DFT results

Q: What does r2SCAN meta-GGA give for Zn4AuBa2Ge3 (#115)?
A: The volume of the unit cell (Z = 1) is 218.1 Å³.

Q: What does DFT (PBEsol) give for SnMnF6 (#225) (remark: not the ground state)?
A: The unit cell volume (32 atoms) is 535.2 Å³ and the volume per atom is 16.72 Å³.

Q: What does DFT (PBEsol) give for HgCdMn2S3Se (#6) (remark: not the ground state)?
A: The unit cell volume is 189.1 Å³ and the number of atoms in the cell is 8.

Task: estimate the DFT (PBE) result for Zr4CuS8 (#216).
Answer: unit-cell volume 1139 Å³ and number of formula units Z 4

Task: estimate the DFT (PBEsol) result for PtCo4Mn3 (#115) (remark: doubtful).
Answer: unit cell volume (8 atoms) 90.45 Å³ and volume per atom 11.31 Å³

Task: estimate the PET-OMATPES (a learned potential that was trained on r²SCAN), at its own relaxed structure and not DFT's result for full-Heusler VRu2Ge.
Answer: volume of the conventional unit cell (Z = 4) 215.0 Å³

Task: estimate the DFT (PBE) result for Ni2Zr18Ge3Si (#47).
Answer: volume of the conventional unit cell (24 atoms) 482.9 Å³

Task: estimate the DFT (PBEsol) result for AlNaCs2Br3F3 (#42).
Answer: unit cell volume 1057 Å³ and number of atoms in the cell 40